Q: What does r2SCAN+rVV10 with independent particles and HSE06's gap, where absorption reaches 1 per μm give for orthorhombic Cs2 Hg3 S4 (Ibam, orthorhombic) (r2SCAN+rVV10 optimized structure)?
A: The calculated optical band gap energy is 3.05 eV.
Measurements on it find a band gap of 2.81 eV (direct).